LDA run on Li2Hg2PSb (R3m), -1.5% uniaxial strain along [1-100] finished: lowest optical phonon at the zone centre (negative if imaginary) = 24.98 cm⁻¹
r²SCAN run on tetragonal Ni-Cu-Zn compound Ni5Cu2Zn (I4/mmm) finished: unscreened plasma energy of free electrons = 4.85 eV, least unscreened plasma energy over polarisations = 4.61 eV, lowest plasmon = 10.96 eV, plasmonic quality −ε1/ε2 at 633 nm = 0.61, sunlight absorbed by an opaque piece = 30 %, daylight through a 10 nm film = 25 %
r2SCAN+rVV10 with HSE06 band edges run on rhombohedral potassium neodymium sulfide (KNdS2) (R-3m), P_S defect, at the defect's most favorable μ limit (remark: further charges may be stable) finished: formation energy with Fermi level at valence band top (charge +3) = -0.69 eV, formation energy with Fermi level at valence band top (charge +2) = 0.05 eV, formation energy with Fermi level at valence band top (charge +1) = 0.87 eV, formation energy with Fermi level at valence band top (charge 0) = 1.46 eV, formation energy with Fermi level at valence band top (charge -1) = 2.95 eV
r2SCAN with HSE06 band edges run on SrLuCuS3 (Cmcm), Sr vacancy, in the growth that favours it most (remark: further charges may be stable) finished: formation energy with Fermi level in mid gap = 0.09 eV
r2SCAN+rVV10 run on trigonal rubidium gold selenide (RbAu3Se2) (P-3m1) finished: net moment = 0.00 μB/atom
HSE06 run on Na3PaS4 (Cmmm) finished: calculated least direct gap = 2.89 eV, calculated band gap with spin-orbit coupling = 2.62 eV, calculated least direct gap with spin-orbit coupling = 2.73 eV
r²SCAN run on tetragonal Sc-Rh-Au compound ScRhAu2 (P4/mmm) finished: plasma frequency = 3.00 eV, rms Fermi velocity = 5.67 ×10⁵ m/s, resistivity times mean free path = 35.0 ×10⁻¹⁶ Ω m², lowest plasma frequency = 2.67 eV, highest plasma frequency = 3.15 eV, resistivity times mean free path along best axis = 30.5 ×10⁻¹⁶ Ω m²
LDA run on cubic Rh-Au compound Rh3Au (Pm-3m) finished: lowest optical phonon at the zone centre (negative if imaginary) = 138.7 cm⁻¹
HSE06 run on trigonal ordered Ba0.5Ca0.5AuAs (P-3m1), Ba_i (q = 0) defect, periodic cell with 24 atoms (remark: doubtful: a label or description may not fit the structure that was computed) finished: calculated widest gap near the Fermi level = 0.521 eV, calculated gap between filled and empty levels = 0.521 eV
r²SCAN run on orthorhombic lanthanum copper silicide (LaCuSi) (Immm) finished: colour CIELAB (L*) = 74, colour CIELAB (a*) = -4, colour CIELAB (b*) = 3, colour CIELAB (C*) = 5
r²SCAN run on hexagonal lutetium scandium oxide (LuScO3) (P63/mmc) finished: shear modulus = 76.8 GPa, Young's modulus = 200 GPa, Poisson ratio = 0.31, density = 6.80 g/cm³, hydrostatic bulk modulus = 170 GPa, universal anisotropy index = 0.10
HSE06 run on hexagonal cesium sodium arsenide (Cs2NaAs) (P63/mmc) finished: calculated band gap = 0.96 eV
LAK run on tetragonal ordered Sr0.5Ba0.5HfO3 (P4/mmm) (remark: doubtful: it includes the strain energy of another functional's geometry) finished: energy of formation = -3.75 eV/atom
r2SCAN+rVV10 run on orthorhombic Ba-Pd-Bi compound Ba2Pd2Bi3 (Cmcm) finished: electrons per atom (filled shells, Ba 5p) = 6.0, band centre from the Fermi level (filled shells, Ba 5p) = -13.69 eV, electrons per atom (filled shells, Pd 4d) = 9.5, band centre from the Fermi level (filled shells, Pd 4d) = -2.52 eV, electrons per atom (filled shells, Bi 6s) = 1.8, band centre from the Fermi level (filled shells, Bi 6s) = -10.78 eV
HSE06+SOC run on rhombohedral ordered Zr0.75Ti0.25S2 (R-3m), mobile holes (h⁺) finished: highest power factor over relaxation time (300 K) = 17 ×10¹⁰ W/(m K² s), highest power factor over relaxation time (600 K) = 42 ×10¹⁰ W/(m K² s), highest power factor over relaxation time (900 K) = 70 ×10¹⁰ W/(m K² s)
r2SCAN+U run on monoclinic Ca2Cu(AsO4)2·2H2O (P21/c) finished: energy above hull = 0.0 meV/atom, density = 3.75 g/cm³
r2SCAN+rVV10 shifted to the HSE06 gap run on monoclinic C4H12O3P2 (C2/c) finished: onset of direct absorption at 1 per μm = 7.43 eV, calculated onset above band gap = 0.11 eV, onset of direct absorption at 10 per μm = 8.31 eV, direct absorption at 589 nm = 0.00 per μm, efficiency of an ideal solar cell 0.5 μm thick by direct absorption = 0.0 %
HSE06 run on triclinic Ba3Si2B6O16 (P-1) finished: calculated least direct gap = 7.47 eV, calculated band gap with spin-orbit coupling = 7.37 eV
HSE06 run on monoclinic C4H6B12Cs2I12N2 (C2/m) finished: calculated band gap = 2.81 eV
r2SCAN+rVV10 run on rhombohedral Y8AsTe4S3 (R-3m) finished: absorption of a small sphere in water (400 to 700 nm) = 24 μm²/μm³, absorption of a small sphere in water (700 to 1350 nm) = 11 μm²/μm³
r²SCAN run on MgHg3S4 (P-43m) finished: bulk modulus = 59 GPa
r²SCAN run on Zr2TiO6 (P42/mnm), at 300 K finished: lattice thermal conductivity within one 100 nm grain (a) = 3.8 W/(m K), lattice thermal conductivity within one 100 nm grain (b) = 3.8 W/(m K), lattice thermal conductivity within one 100 nm grain (c) = 4.2 W/(m K)
r2SCAN+rVV10 run on triclinic FeS6F2 (P-1) finished: hole mass (at 20° from [1−11]) = 5.3 m_e, hole mass (at 9° from [110]) = 19 m_e
r2SCAN+rVV10 run on tetragonal barium strontium antimonide (Ba2SrSb2) (P4/mbm) finished: interband ε2 (3 eV) = 11, interband ε2 (5 eV) = 6.7
r2SCAN+D3(BJ) run on trigonal lanthanum yttrium copper selenide (LaYCu2Se4) (P-3m1) finished: hole mass (harmonic mean over directions) = 0.619 m_e
r2SCAN with HSE06 band edges run on α-trisilicon tetranitride, P_i defect, at the defect's most favorable μ limit (remark: further charges may be stable) finished: formation energy with Fermi level in mid gap = 5.36 eV
DD-r2SCANH with spin-orbit coupling run on orthorhombic Ag2SiTe2Se (Cmc21) finished: excess of the least direct gap over the band gap by DD-r2SCANH = 0.26 eV
r²SCAN run on tetragonal Fe-Ni-Rh compound Fe2Ni9Rh (P4/mmm) finished: site moments (Fe) = 3.18 μB, site moments (Rh) = 0.86 μB
r²SCAN run on monoclinic yttrium nickel indium germanide (Y4Ni2InGe4) (C2/m) finished: unscreened plasma energy of free electrons = 2.52 eV, least unscreened plasma energy over polarisations = 2.07 eV, lowest plasmon = 15.09 eV, sunlight absorbed by an opaque piece = 49 %, daylight through a 10 nm film = 24 %, width of hyperbolic range = 0.00 eV
r2SCAN+rVV10 run on rhombohedral Zr5P2S4 (R-3m) finished: bulk modulus = 75 GPa
r²SCAN run on orthorhombic Dy-Ni-Ga compound DyNiGa2 (Cmcm) finished: bulk modulus = 103 GPa
an optimally tuned hybrid with spin-orbit coupling run on triclinic BaSrLaBiO6 (P-1) finished: calculated band gap = 4.00 eV